Zr6C5 (space group C2/c); r2SCAN; bulk modulus: 192 GPa
IrMoTi2 (space group Fm-3m); r2SCAN; bulk modulus: 221 GPa
Ba2Ga6Sn9Sb2 (space group F-43m); r²SCAN+rVV10; bulk modulus: 44 GPa
C4H8CoO7 (space group P-1); r²SCAN+U+rVV10; bulk modulus: 36 GPa
Cu(O2)(SeO3) (space group P212121); r2SCAN; bulk modulus: 16 GPa
Pt4Sr3Si4 (space group Immm); r2SCAN; bulk modulus: 102 GPa
IrSrO4 (space group C2/c); r2SCAN; bulk modulus: 74 GPa
SnGaY2 (space group P2_1/m); r2SCAN; bulk modulus: 72 GPa